Calculated properties

Q: What does r2SCAN give for double perovskite tricalcium tungstate?
A: The magnetic moment is 0.00 μB/formula unit.

Q: What does PBE give for Ba4PtBi2 (space group I-42d)?
A: The magnetic moment per formula unit is 0.00 μB.

Task: estimate the r2SCAN result for NiAs-type aluminum arsenide.
Answer: magnetic moment per formula unit 0.00 μB

Q: What does r2SCAN give for Y2Co17 (space group P63/mmc) (remark: the magnetic order is undecided)?
A: The magnetic moment is 28.42 μB per formula unit.

Q: What does r²SCAN+rVV10 give for CsAlTe3 (space group No. 14)?
A: The net moment is 0.00 μB per formula unit.

Task: estimate the r2SCAN result for LiCoF4 (space group No. 4).
Answer: total spin moment 0.00 μB per formula unit

Q: What does r2SCAN give for Np2AsN2 (space group No. 164)?
A: The total spin moment is 5.0 μB per formula unit.

Task: estimate the r2SCAN result for WNi2 (space group No. 71).
Answer: total spin moment 0.00 μB per formula unit

Q: What does r2SCAN give for Sc2O2(SeO3) (space group P21/c)?
A: The total magnetic moment is 0.00 μB/formula unit.

Task: estimate the r²SCAN+rVV10 result for Sc4GeTe3 (space group No. 65).
Answer: net moment 0.00 μB per formula unit

Task: estimate the r²SCAN+D3 result for Cs5Sc3Sb2Te10 (space group No. 12).
Answer: net moment 0.00 μB per formula unit

Task: estimate the r2SCAN result for Mg5ZrAg4In2 (space group No. 123).
Answer: total spin moment 0.00 μB per formula unit

Q: What does TM give for FeMn2Si2 (space group No. 71) (remark: another spin order may be lower)?
A: The magnetic moment per formula unit is 7.01 μB.

Q: What does r2SCAN give for LiMgHg2 (space group P4/mmm)?
A: The magnetic moment is 0.00 μB per formula unit.

Q: What does r2SCAN give for Nb3Co10Al8Ge3 (space group No. 115)?
A: The net moment is 0.00 μB/formula unit.

Task: estimate the PBE result for GdPtSi (space group No. 194).
Answer: net magnetic moment 0.00 μB/formula unit

Q: What does r²SCAN+rVV10 give for Zn3AlAs3 (space group No. 129)?
A: The net moment is 0.00 μB per formula unit.

Task: estimate the HSE06 result for magnesium hexafluorosilicate (MgSiF6) (space group No. 149).
Answer: magnetic moment per formula unit 0.00 μB

Task: estimate the r²SCAN+U result for Na2Co2O5 (space group Ccc2).
Answer: net moment 0.00 μB/formula unit

Q: What does r2SCAN give for Mo2CoP3 (space group P63/mmc)?
A: The net moment per formula unit is 0.00 μB.

Q: What does r2SCAN give for Fr2KAmF6 (space group No. 225)?
A: The net magnetic moment is 6.0 μB/formula unit.

Task: estimate the r2SCAN result for Ni2WAl (space group P-1) (remark: the magnetic order is undecided).
Answer: total spin moment per formula unit 0.07 μB

Task: estimate the PBEsol result for Ta2IrAl3 (space group P63/mmc).
Answer: magnetic moment 0.00 μB per formula unit

Q: What does r2SCAN give for Co28Al (space group I-43m)?
A: The total spin moment is 50.15 μB/formula unit.